DFT results

Task: estimate the r²SCAN+U result for Fe10OF19 (space group Amm2).
Answer: net spin moment 0.03 Bohr magnetons per atom

Task: estimate the r2SCAN meta-GGA result for Zr$_2$Mn$_3$Al (space group C2/m).
Answer: net spin moment 0.00 Bohr magnetons per atom

Q: What does DFT (PBEsol) give for Co4Si (space group I4/m)?
A: The net spin moment is 0.81 Bohr magnetons per atom.

Q: What does r²SCAN+rVV10 give for CeSCl (space group Pbca)?
A: The net spin moment is 0.33 Bohr magnetons per atom.

Task: estimate the r²SCAN+rVV10 result for InAlOTe$_2$ (space group Cm).
Answer: net spin moment 0.00 Bohr magnetons per atom

Q: What does r2SCAN meta-GGA give for NbMoAl$_6$ (space group P4/mmm)?
A: The net spin moment is 0.00 Bohr magnetons per atom.

Q: What does r²SCAN+U give for NaCoTaO$_4$ (space group Pc) (remark: the magnetic order is undecided)?
A: The net spin moment is 0.14 Bohr magnetons per atom.

Q: What does r²SCAN+U give for Li4CrSiO6 (space group C2)?
A: The net spin moment is 0.17 Bohr magnetons per atom.

Q: What does r²SCAN+rVV10 give for BaCd$_4$S$_5$ (space group P$\bar{4}$m2)?
A: The net spin moment is 0.00 Bohr magnetons per atom.

Task: estimate the PBEsol+SOC result for Fe$_3$Ni (space group Immm).
Answer: net spin moment 2.06 Bohr magnetons per atom

Task: estimate the r2SCAN meta-GGA result for Na$_3$Pu$_3$TaS$_8$ (space group R$\bar{3}$m).
Answer: net spin moment 1.07 Bohr magnetons per atom

Q: What does r2SCAN meta-GGA give for Y$_3$Sc$_2$Ge$_3$ (space group P6$_3$/mcm) (remark: the magnetic order is undecided)?
A: The net spin moment is 0.09 Bohr magnetons per atom.

Task: estimate the r2SCAN meta-GGA result for Ni$_2$Rh$_4$Zn (space group C2/m).
Answer: net spin moment 0.52 Bohr magnetons per atom

Task: estimate the HSE06 hybrid DFT result for CuHfF$_6$ (space group R$\bar{3}$).
Answer: net spin moment 0.12 Bohr magnetons per atom

Task: estimate the MS1 result for ScMnPt2 (space group P4/mmm).
Answer: net spin moment 0.98 Bohr magnetons per atom

Q: What does r²SCAN+rVV10 give for ScPtSi (space group Pnma)?
A: The net spin moment is 0.00 Bohr magnetons per atom.